Calculated properties

formula  space group  theory  remark  result
Ti3Ag3S8  R-3m, no. 166  PET-MAD-S 1.6 (machine-learned potential)  -  cell volume (hexagonal axes, Z = 3) 840.7 Å³
lead metastannate  Amm2, no. 38  DFT (PBE)  -  unit-cell volume (10 atoms) 143.7 Å³
AlBAs2  Cm, no. 8  PET-OMAD-S (machine-learned potential)  -  unit cell volume (Z = 4) 286.0 Å³
Mg4CuGa  I422, no. 97  r2SCAN meta-GGA  -  unit cell volume 225.6 Å³; number of formula units Z 2
Ca4La2As3O2  I4/mmm  SevenNet-0 (machine-learned potential)  -  cell volume (Z = 2) 518.8 Å³
Ca2Sc2O5  C2/m, no. 12  MACE-MPA-0 (machine-learned potential)  -  unit cell volume 238.8 Å³; number of formula units Z 2
AlGaTe2  Cm, no. 8  rVV10  doubtful: it relaxed to a cell whose proportions differ from the given one's by over 8%  volume of the conventional unit cell 766.2 Å³; number of formula units Z 6
Co5O8  F-43m, no. 216  DFT (PBEsol)  -  volume of the conventional unit cell (52 atoms) 499.0 Å³
NaLi2F3  Immm  HSE06 hybrid DFT  -  unit cell volume 119.9 Å³; number of formula units Z 2
Hf2PtPdGe2  Cm, no. 8  DFT (PBEsol)  -  conventional cell volume (Z = 2) 225.9 Å³; volume per atom 18.83 Å³
TaSi3C4  P3m1  DFT (PBEsol)  -  volume of the conventional unit cell (8 atoms) 90.30 Å³
CdZn6S7  R3m  DFT (PBEsol)  -  cell volume (hexagonal axes) 837.2 Å³; number of atoms in the cell 42
LuNbSe4  C2/c, no. 15  DFT (PBEsol)  -  unit-cell volume (24 atoms) 557.6 Å³
hafnium(IV) silicate  P-4m2, no. 115  PET-OMat-S (machine-learned potential)  -  conventional cell volume 62.52 Å³; number of formula units Z 1; volume per atom 10.42 Å³
Fr2Cs3RbH6  Cm, no. 8  HISS  -  unit-cell volume 760.2 Å³; number of formula units Z 2
Zn2Mo3O8  P63mc, no. 186  r2SCAN meta-GGA  -  cell volume (Z = 2) 285.5 Å³